We ran r²SCAN+rVV10 on Cs(NH3)OH (#14) and found that its second-order elastic constant C11 is 41.3 GPa, its second-order elastic constant C12 is 20.5 GPa, its second-order elastic constant C13 is 15.7 GPa, its second-order elastic constant C22 is 36.0 GPa, its second-order elastic constant C23 is 17.2 GPa and its second-order elastic constant C33 is 38.6 GPa.